First-principles data

With r²SCAN, we obtain for intermetallic Ag2In2Bi (No. 127) (remark: metallic, and in good metals electrons carry most of the heat) a Pugh's ratio B/G of 6.18, a longitudinal sound velocity vL of 2.78 km/s, a transverse elastic wave velocity vt of 1.01 km/s, an average sound speed v_avg of 1.15 km/s, a θ_Debye of 120 K and a κph,min of 0.33 W m⁻¹ K⁻¹.
With r²SCAN, we obtain for lanthanum aluminum germanide (La2Al3Ge2) (No. 12) (remark: metallic, and in good metals electrons carry most of the heat) a Pugh's ratio B/G of 1.52, a longitudinal sound velocity vL of 5.02 km/s, a transverse elastic wave velocity vt of 2.97 km/s, an average sound speed v_avg of 3.29 km/s, a θ_Debye of 347 K and a κph,min of 0.77 W m⁻¹ K⁻¹.
With r²SCAN, we obtain for intermetallic CuAg2ZnGa (No. 44) (remark: metallic, and in good metals electrons carry most of the heat) a Pugh's ratio B/G of 3.39, a longitudinal sound velocity vL of 4.03 km/s, a transverse elastic wave velocity vt of 1.85 km/s, an average sound speed v_avg of 2.09 km/s, a θ_Debye of 249 K and a κph,min of 0.69 W m⁻¹ K⁻¹.
Calculations on Dy2CuGe4O12 (No. 2) with r²SCAN yield a Pugh's ratio B/G of 2.33, a longitudinal sound velocity vL of 5.29 km/s, a transverse elastic wave velocity vt of 2.77 km/s, an average sound speed v_avg of 3.09 km/s, a θ_Debye of 390 K and a κph,min of 1.1 W m⁻¹ K⁻¹.
Calculations on intermetallic BaMg2In2 (No. 139) with r²SCAN (remark: metallic, and in good metals electrons carry most of the heat) yield a Pugh's ratio B/G of 1.49, a longitudinal sound velocity vL of 3.88 km/s, a transverse elastic wave velocity vt of 2.31 km/s, an average sound speed v_avg of 2.56 km/s, a θ_Debye of 246 K and a κph,min of 0.49 W m⁻¹ K⁻¹.
Calculations on Y6Bi2SbTe3 (No. 12) with r2SCAN+rVV10 (remark: metallic, and in good metals electrons carry most of the heat) yield a Pugh's ratio B/G of 1.73, a longitudinal sound velocity vL of 4.10 km/s, a transverse elastic wave velocity vt of 2.34 km/s, an average sound speed v_avg of 2.60 km/s, a θ_Debye of 250 K and a κph,min of 0.51 W m⁻¹ K⁻¹.
Calculations on C10H8N2Se (No. 2) with r2SCAN+rVV10 yield a Pugh's ratio B/G of 1.88, a longitudinal sound velocity vL of 3.43 km/s, a transverse elastic wave velocity vt of 1.91 km/s, an average sound speed v_avg of 2.13 km/s, a θ_Debye of 292 K and a κph,min of 0.86 W m⁻¹ K⁻¹.
Calculations on BaNi3(P2O7)2 (No. 14) with r2SCAN+U yield a Pugh's ratio B/G of 1.79, a longitudinal sound velocity vL of 6.35 km/s, a transverse elastic wave velocity vt of 3.60 km/s, an average sound speed v_avg of 4.00 km/s, a θ_Debye of 523 K and a κph,min of 1.5 W m⁻¹ K⁻¹.
With r2SCAN+rVV10, we obtain for Y6CuTe5 (C2/m) (remark: metallic, and in good metals electrons carry most of the heat) a Pugh's ratio B/G of 1.62, a longitudinal sound velocity vL of 4.23 km/s, a transverse elastic wave velocity vt of 2.46 km/s, an average sound speed v_avg of 2.73 km/s, a θ_Debye of 266 K and a κph,min of 0.55 W m⁻¹ K⁻¹.
With r²SCAN, we obtain for orthorhombic bismuth vanadate a Pugh's ratio B/G of 2.40, a longitudinal sound velocity vL of 4.52 km/s, a transverse elastic wave velocity vt of 2.34 km/s, an average sound speed v_avg of 2.62 km/s, a θ_Debye of 329 K and a κph,min of 0.91 W m⁻¹ K⁻¹.
Calculations on intermetallic VRh5Zn4 (No. 123) with r²SCAN (remark: metallic, and in good metals electrons carry most of the heat) yield a Pugh's ratio B/G of 2.90, a longitudinal sound velocity vL of 5.38 km/s, a transverse elastic wave velocity vt of 2.62 km/s, an average sound speed v_avg of 2.94 km/s, a θ_Debye of 369 K and a κph,min of 1.0 W m⁻¹ K⁻¹.
Calculations on C16H38I2N4O2 (No. 2) with r2SCAN+rVV10 yield a Pugh's ratio B/G of 2.10, a longitudinal sound velocity vL of 3.52 km/s, a transverse elastic wave velocity vt of 1.90 km/s, an average sound speed v_avg of 2.12 km/s, a θ_Debye of 307 K and a κph,min of 0.97 W m⁻¹ K⁻¹.
Calculations on CaCoSnO4 (Imma) with r2SCAN+U yield a Pugh's ratio B/G of 4.00, a longitudinal sound velocity vL of 5.99 km/s, a transverse elastic wave velocity vt of 2.59 km/s, an average sound speed v_avg of 2.93 km/s, a θ_Debye of 369 K and a κph,min of 1.1 W m⁻¹ K⁻¹.
With r²SCAN, we obtain for intermetallic TiAu4Al (No. 65) (remark: metallic, and in good metals electrons carry most of the heat) a Pugh's ratio B/G of 3.51, a longitudinal sound velocity vL of 3.96 km/s, a transverse elastic wave velocity vt of 1.80 km/s, an average sound speed v_avg of 2.03 km/s, a θ_Debye of 237 K and a κph,min of 0.65 W m⁻¹ K⁻¹.
With r²SCAN, we obtain for rhabdophane-type lanthanum phosphate a Pugh's ratio B/G of 2.12, a longitudinal sound velocity vL of 6.33 km/s, a transverse elastic wave velocity vt of 3.40 km/s, an average sound speed v_avg of 3.80 km/s, a θ_Debye of 446 K and a κph,min of 1.1 W m⁻¹ K⁻¹.
Calculations on LaPtCu (P-6m2) with r²SCAN (remark: metallic, and in good metals electrons carry most of the heat) yield a Pugh's ratio B/G of 5.63, a longitudinal sound velocity vL of 3.43 km/s, a transverse elastic wave velocity vt of 1.30 km/s, an average sound speed v_avg of 1.47 km/s, a θ_Debye of 157 K and a κph,min of 0.43 W m⁻¹ K⁻¹.
With r2SCAN+rVV10, we obtain for SrTeSe3 (Pnma) a Pugh's ratio B/G of 1.95, a longitudinal sound velocity vL of 3.90 km/s, a transverse elastic wave velocity vt of 2.15 km/s, an average sound speed v_avg of 2.40 km/s, a θ_Debye of 238 K and a κph,min of 0.51 W m⁻¹ K⁻¹.
With r²SCAN, we obtain for La13Zn2 (P-1) (remark: metallic, and in good metals electrons carry most of the heat) a Pugh's ratio B/G of 1.67, a longitudinal sound velocity vL of 2.66 km/s, a transverse elastic wave velocity vt of 1.54 km/s, an average sound speed v_avg of 1.71 km/s, a θ_Debye of 155 K and a κph,min of 0.30 W m⁻¹ K⁻¹.
With r²SCAN, we obtain for niobium tin antimonide (NbSnSb) (No. 69) (remark: metallic, and in good metals electrons carry most of the heat) a Pugh's ratio B/G of 1.53, a longitudinal sound velocity vL of 5.04 km/s, a transverse elastic wave velocity vt of 2.98 km/s, an average sound speed v_avg of 3.30 km/s, a θ_Debye of 350 K and a κph,min of 0.78 W m⁻¹ K⁻¹.
With r²SCAN, we obtain for silver aluminum tin sulfide (Ag2Al2SnS6) (No. 12) a Pugh's ratio B/G of 2.32, a longitudinal sound velocity vL of 3.79 km/s, a transverse elastic wave velocity vt of 1.98 km/s, an average sound speed v_avg of 2.22 km/s, a θ_Debye of 235 K and a κph,min of 0.55 W m⁻¹ K⁻¹.
Calculations on Zr2Si2TeS (No. 99) with r²SCAN (remark: metallic, and in good metals electrons carry most of the heat) yield a Pugh's ratio B/G of 1.20, a longitudinal sound velocity vL of 5.28 km/s, a transverse elastic wave velocity vt of 3.32 km/s, an average sound speed v_avg of 3.65 km/s, a θ_Debye of 401 K and a κph,min of 0.90 W m⁻¹ K⁻¹.
With r²SCAN, we obtain for pentlandite-type Co8RuS8 a Pugh's ratio B/G of 1.54, a longitudinal sound velocity vL of 6.33 km/s, a transverse elastic wave velocity vt of 3.73 km/s, an average sound speed v_avg of 4.14 km/s, a θ_Debye of 512 K and a κph,min of 1.3 W m⁻¹ K⁻¹.
With r²SCAN, we obtain for NbFe2B (Cmcm) (remark: metallic, and in good metals electrons carry most of the heat) a Pugh's ratio B/G of 1.51, a longitudinal sound velocity vL of 7.08 km/s, a transverse elastic wave velocity vt of 4.20 km/s, an average sound speed v_avg of 4.66 km/s, a θ_Debye of 619 K and a κph,min of 1.7 W m⁻¹ K⁻¹.
With r²SCAN, we obtain for intermetallic Ti4Nb4Mo3 (No. 12) (remark: metallic, and in good metals electrons carry most of the heat) a Pugh's ratio B/G of 4.18, a longitudinal sound velocity vL of 5.38 km/s, a transverse elastic wave velocity vt of 2.29 km/s, an average sound speed v_avg of 2.59 km/s, a θ_Debye of 300 K and a κph,min of 0.84 W m⁻¹ K⁻¹.
Calculations on Co2Pt (Cmcm) with r²SCAN (remark: metallic, and in good metals electrons carry most of the heat) yield a Pugh's ratio B/G of 2.66, a longitudinal sound velocity vL of 4.99 km/s, a transverse elastic wave velocity vt of 2.50 km/s, an average sound speed v_avg of 2.80 km/s, a θ_Debye of 360 K and a κph,min of 1.0 W m⁻¹ K⁻¹.
Calculations on hafnium zirconium bismuth antimonide (HfZr3Bi2Sb2) (No. 156) with r2SCAN+rVV10 (remark: metallic, and in good metals electrons carry most of the heat) yield a Pugh's ratio B/G of 2.10, a longitudinal sound velocity vL of 4.17 km/s, a transverse elastic wave velocity vt of 2.25 km/s, an average sound speed v_avg of 2.52 km/s, a θ_Debye of 255 K and a κph,min of 0.56 W m⁻¹ K⁻¹.
Calculations on intermetallic Nb2AuIn (No. 139) with r²SCAN (remark: metallic, and in good metals electrons carry most of the heat) yield a Pugh's ratio B/G of 3.37, a longitudinal sound velocity vL of 4.51 km/s, a transverse elastic wave velocity vt of 2.08 km/s, an average sound speed v_avg of 2.34 km/s, a θ_Debye of 265 K and a κph,min of 0.70 W m⁻¹ K⁻¹.
With r²SCAN, we obtain for lanthanum tin arsenide (La8Sn5As) (No. 82) (remark: metallic, and in good metals electrons carry most of the heat) a Pugh's ratio B/G of 1.87, a longitudinal sound velocity vL of 3.65 km/s, a transverse elastic wave velocity vt of 2.04 km/s, an average sound speed v_avg of 2.27 km/s, a θ_Debye of 211 K and a κph,min of 0.42 W m⁻¹ K⁻¹.
Calculations on rubidium thallium arsenide (Rb2TlAs) (No. 11) with r2SCAN+rVV10 yield a Pugh's ratio B/G of 2.14, a longitudinal sound velocity vL of 2.36 km/s, a transverse elastic wave velocity vt of 1.27 km/s, an average sound speed v_avg of 1.41 km/s, a θ_Debye of 124 K and a κph,min of 0.24 W m⁻¹ K⁻¹.
With r²SCAN, we obtain for L12 TaCo3 (No. 221) (remark: metallic, and in good metals electrons carry most of the heat) a Pugh's ratio B/G of 2.78, a longitudinal sound velocity vL of 5.45 km/s, a transverse elastic wave velocity vt of 2.69 km/s, an average sound speed v_avg of 3.02 km/s, a θ_Debye of 394 K and a κph,min of 1.2 W m⁻¹ K⁻¹.
Calculations on intermetallic BaMgIn2 (No. 166) with r²SCAN (remark: metallic, and in good metals electrons carry most of the heat) yield a Pugh's ratio B/G of 1.55, a longitudinal sound velocity vL of 3.50 km/s, a transverse elastic wave velocity vt of 2.06 km/s, an average sound speed v_avg of 2.29 km/s, a θ_Debye of 213 K and a κph,min of 0.41 W m⁻¹ K⁻¹.
With r2SCAN+U, we obtain for magnesium manganese vanadium oxide (MgMnV2O6) (No. 8) a Pugh's ratio B/G of 2.62, a longitudinal sound velocity vL of 7.36 km/s, a transverse elastic wave velocity vt of 3.70 km/s, an average sound speed v_avg of 4.15 km/s, a θ_Debye of 532 K and a κph,min of 1.5 W m⁻¹ K⁻¹.